When BaSn5 (P6/mmm) is calculated with r²SCAN, the real part of the relative permittivity at 633 nm is -11 and the imaginary dielectric function ε_2(633 nm) is 17.